{"compound": "Zr3B3N", "space_group": "R3m", "method": "r²SCAN", "cell volume V (hexagonal axes) [Å³]": 496.0, "number of formula units Z": 6}
{"compound": "PbGeC2", "space_group": "P-4m2", "method": "PET-OMAD-S (machine-learned potential)", "cell volume V (4 atoms) [Å³]": 59.07}
{"compound": "AgTiO(AsO4)", "space_group": "P21/c", "method": "r²SCAN", "cell volume V (Z = 4) [Å³]": 398.7}
{"compound": "Cd2In3AlGe2P8", "space_group": "P-4", "method": "HSE06", "cell volume V [Å³]": 373.8, "number of formula units Z": 1}
{"compound": "Ba2TiPbO6", "space_group": "P4/mmm", "method": "PBEsol", "cell volume V (10 atoms) [Å³]": 140.7}
{"compound": "MgRhSb", "space_group": "F-43m", "method": "r²SCAN", "cell volume V [Å³]": 238.4, "number of atoms in the cell": 12, "volume per atom [Å³]": 19.87}
{"compound": "L12 MnNi3", "space_group": "Pm-3m", "method": "PBE", "cell volume V [Å³]": 45.40, "number of atoms in the cell": 4}
{"compound": "Ca6MoW3O18", "space_group": "R3", "method": "r²SCAN", "cell volume V (hexagonal axes) [Å³]": 1186, "number of formula units Z": 3}
{"compound": "Er3Al5O12 garnet", "method": "HSE06+D3", "cell volume V [Å³]": 1659, "number of atoms in the cell": 160}
{"compound": "U3Rh2PtZn3", "space_group": "P-62m", "method": "r²SCAN", "cell volume V (Z = 1) [Å³]": 171.5}
{"compound": "Co2CuSn4", "space_group": "C2/m", "method": "r²SCAN", "cell volume V (Z = 2) [Å³]": 283.8}
{"compound": "NiRu3Si8", "space_group": "Pm-3m", "method": "MACE-MPA-0 (machine-learned potential)", "cell volume V (Z = 1) [Å³]": 177.6, "volume per atom [Å³]": 14.80}